Calculations on Ag₂HfTeO₆(0001) (space group P-31c) with the study of adsorption in HSE06+D4 (starting from r²SCAN's structures) yield a H₂O adsorption energy (HSE06+D4) of -0.58 eV, a NH₃ adsorption energy (HSE06+D4) of -0.79 eV and an E_ads(H₂O) − E_ads(NH₃) (HSE06+D4) of 0.21 eV.